Computed values

Crystal & Space group & Functional & Result \\
\hline
Zr2NbCN2 & I4mm & DFT (PBE) & conventional cell volume (Z = 2) 143.2 Å³ \\
Ga4Al2As3Sb3 & P3m1 & r2SCAN+D3(BJ) & unit cell volume 306.2 Å³; number of atoms in the cell 12 \\
Ge3Si & C2/m & DFT (PBEsol) & unit cell volume (16 atoms) 354.8 Å³ \\
Pd6 Si1 Y1 & P4/mmm & DFT (PBEsol) & cell volume (8 atoms) 122.7 Å³ \\
Cl6 Ge3 Te2 & P-3 & r2SCAN+rVV10 & conventional cell volume (Z = 3) 1043 Å³ \\
C3 W4 & R3m & DFT (PBEsol) & cell volume V (hexagonal axes, 21 atoms) 232.7 Å³ \\
In1 O2 S2 Sb1 & Cmmm & DFT (PBE) & unit cell volume 216.9 Å³; number of atoms in the cell 12 \\
Ni4 Pt5 & I4/mmm & PET-OMat-S (machine-learned potential) & volume of the unit cell 245.7 Å³; number of atoms in the cell 18; volume per atom 13.65 Å³ \\
silicon dioxide & I-42d & r2SCAN meta-GGA & unit cell volume 179.2 Å³; number of atoms in the cell 12 \\
Li3Sr2CaBi3 & P63/mcm & r2SCAN+rVV10 & cell volume V 504.7 Å³; number of atoms in the cell 18 \\
Ge1 Rh2 Si1 Sr1 & Cm & PET-MAD-S 1.6 (machine-learned potential) & unit cell volume (30 atoms) 560.5 Å³ \\
InAlP2 & P-4m2 & PET-OMat-S (machine-learned potential) & unit-cell volume 93.70 Å³; number of formula units Z 1 \\
Na$_{2}$Cu(SO$_{4}$)$_{2}$·6H$_{2}$O & P2$_{1}$/c & r2SCAN+U & unit-cell volume 597.1 Å³; number of formula units Z 2 \\
Al1 Bi1 Mn1 O5 & Pbam & r2SCAN+U & unit cell volume (32 atoms) 355.8 Å³ \\
Al1 Ga1 Li2 S1 Se3 & P1 & MACE-MPA-0 (machine-learned potential) & conventional cell volume 183.6 Å³; number of atoms in the cell 8 \\
Al2 Sr1 Te4 & I422 & r2SCAN+rVV10 & volume of the conventional unit cell (14 atoms) 462.0 Å³ \\